First-principles data

r2SCAN gives Rh$_{3}$PtZn$_{4}$ [R$\bar{3}$m] (remark: metallic, and in good metals electrons carry most of the heat) a Pugh's ductility index (B/G) of 2.37, a speed of longitudinal sound waves of 5.12 km s⁻¹, a transverse speed of sound of 2.66 km s⁻¹, an average elastic wave velocity v$_{m}$ of 2.98 km s⁻¹, a Θ$_{D}$ of 372 K and a κ$_{min}$ of 1.0 W/m·K.
r2SCAN predicts that K$_{3}$Tl$_{2}$O$_{4}$ [C2/c] has an electric field gradient (EFG) V$_{zz}$ at thallium nuclei of -21.8 ×10²¹ V/m² and a quadrupole asymmetry parameter for thallium of 0.68.
PBEsol gives Y$_{2}$Rh$_{3}$Cu [R$\bar{3}$m] a calculated density of 9.05 g/cm^3, a ΔE vs. competing phases of 11 meV/atom and a Fermi-level density of states of 0.78 per eV per atom.
r2SCAN predicts that AlAmO$_{3}$ [I4/mcm] has a calculated band gap in the semiconducting spin channel of 4.71 eV.
r2SCAN predicts that CrMnFeAs [F$\bar{4}$3m] has an unscreened plasma frequency of 1.77 eV, a Fermi-surface rms average of v$_{F}$ of 2.26 ×10⁵ m/s, a ρλ of 45.6 ×10⁻¹⁶ Ω m² and a current spin polarisation P of 72 %.
r2SCAN + SOC gives n-type carriers in HfNi$_{3}$ [R$\bar{3}$m] (remark: The undoped crystal's own electrons and holes change the coefficient by 10 μV/K or more up to 10²¹ per cm³ at 300 K, up to 10²¹ at 600 K and up to 10²¹ at 900 K, and the second set's often at heavier doping and lower temperature too. Those values hang on the overlap, and on giving electrons and holes the same relaxation time. HSE06 gives these bands no gap) a thermoelectric power at 600 K and a carrier density of 1e+18 cm⁻³ of -14 μV/K, a thermoelectric power at 600 K and a carrier density of 1e+19 cm⁻³ of -14 μV/K, a thermoelectric power at 600 K and a carrier density of 1e+20 cm⁻³ of -15 μV/K and a thermoelectric power at 600 K and a carrier density of 1e+21 cm⁻³ of -20 μV/K.
HSE06 predicts that SrB$_{4}$O$_{7}$ [C2] has a calculated minimum direct energy gap of 9.48 eV.
vdW-DF2 gives Ni$_{2}$AuCuIn$_{8}$ [P422] an enthalpy of formation of 0.05 eV per atom.
r2SCAN predicts that Li$_{2}$YSbS$_{4}$ [Imma] has a ΔE(VB1–VB2) of 0.07 eV.
r2SCAN+U predicts that LiMnAs$_{2}$O$_{7}$ [P1] has an electric field gradient (EFG) V$_{zz}$ at lithium nuclei of -0.083 ×10²¹ V/m², a quadrupole asymmetry parameter for lithium of 0.45, a modulus of the lithium nuclear quadrupole coupling e²Qq/h of 0.080 MHz, a maximum lithium nuclear quadrupole resonance (NQR) frequency of 0.041 MHz, an electric field gradient (EFG) V$_{zz}$ at manganese nuclei of -5.47 ×10²¹ V/m² and a quadrupole asymmetry parameter for manganese of 0.06.
HSE06 gives Lu$_{15}$AgTi$_{16}$O$_{56}$ [C2/m] a calculated band gap including spin-orbit coupling of 1.99 eV.
PET-MAD-S 1.6 (machine-learned potential) gives WIrGe [F-43m] a wavenumber of the lowest-lying optical phonon at the Brillouin zone centre (negative if imaginary) of 166.6 1/cm.
r2SCAN + SOC predicts that LaMgCo2Ge2 [P4mm] has a cobalt orbital moment m$_{orb}$ for S ∥ c of 0.032 μ_B and a Co orbital magnetic moment (spin quantization axis along a) of 0.041 μ_B.
an estimate of Ce³⁺'s light (r2SCAN+U ΔSCF and a learned potential's force constants, scaled to measurement) predicts that Ca$_{11}$Al$_{14}$O$_{32}$ [C2] has an estimated Ce³⁺ 5d–4f photoluminescence (PL) energy of 2.23 eV.
r2SCAN + SOC predicts that valence-band holes in chalcopyrite AgGaS$_{2}$ [I$\bar{4}$2d] has a thermoelectric power at 300 K and a carrier density of 1e+18 cm⁻³ of 557 μV/K, a thermoelectric power at 300 K and a carrier density of 1e+19 cm⁻³ of 364 μV/K, a thermoelectric power at 300 K and a carrier density of 1e+20 cm⁻³ of 206 μV/K and a thermoelectric power at 300 K and a carrier density of 1e+21 cm⁻³ of 100 μV/K.
r2SCAN predicts that MgZnO$_{2}$ [P$\bar{4}$m2] (biaxially strained by -1% in the (001) plane) has a lattice parameter a of 3.198 Å, a lattice parameter c of 9.206 Å, a calculated density of 4.293 g/cm^3, a mean nearest-neighbor separation of 1.965 Å, a shortest O–neighbor distance in the first coordination shell of 1.957 Å and a distance from oxygen to the furthest atom in its first coordination sphere of 1.979 Å.
r2SCAN predicts that Si substituting for Ge ($\mathrm{Si_{Ge}}$) in Rh$_{3}$Ge$_{2}$ [P$\bar{3}$m1] (on 1 of 12 sublattice sites) (remark: doubtful) has an electronic DOS in a window of about ±0.4 eV centered on the Fermi energy of 0.299 states/eV per atom.
r2SCAN+rVV10 and r2SCAN gives monoclinic mercury beryllium telluride (HgBeTe2) [Cm, #8] a piezoelectric stress coefficient e$_{33}$ maximized over crystal orientation of 0.17 C/m2, a largest longitudinal piezoelectric charge coefficient of 3.0 pC/N, a highest piezoelectric d constant for shear deformation of 4.3 pC/N, a magnitude of d$_{h}$ of 0.8 pC/N, a maximum longitudinal piezoelectric voltage coefficient of 23.2 mV m/N and a max. thickness-mode k² of 0.2 %.
r2SCAN+rVV10 gives the CuAl(11$\bar{2}$) [C2/m]/AlSb(110) [F$\bar{4}$3m] interface (remark: this method failed a lab check: work of separation) a work of separation per unit area of 1.41 J m-2.
r2SCAN with HSE06 band edges predicts that a Zn-on-Ge antisite defect (ZnGe) in stannite copper zinc germanium sulfide (remark: further charges may be stable) has a charge-state transition level (-/2-) referenced to the VBM of 1.06 eV and a charge-state transition level (-/2-) under the CBM of 0.58 eV.
PBEsol predicts that Ga3AlPAs3 [R3m] (+1.2% biaxial strain in the (11-20) plane) (remark: without LO-TO splitting) has a highest optical phonon frequency at Γ of 367 1/cm.
TM gives BaLaAlS$_{4}$ [P2$_{1}$/m] a calculated minimum direct band gap of 2.088 eV.
HSE06 predicts that the O self-interstitial ($\mathrm{O_{i}}$) in MgSb$_{2}$O$_{4}$ [P4$_{2}$/mbc] has a charge-state transition level (2+/0) referenced to the VBM of 0.95 eV, a charge-state transition level (2+/0) under the CBM of 2.47 eV, a charge-state transition level (0/2-) referenced to the VBM of 2.27 eV and a charge-state transition level (0/2-) under the CBM of 1.15 eV.
r2SCAN predicts that Mg$_{3}$SeO$_{6}$ [R$\bar{3}$] has an effective mass of electrons in the (001) plane of 0.54 m0 and a m$_{e}$*[001] of 0.66 m0.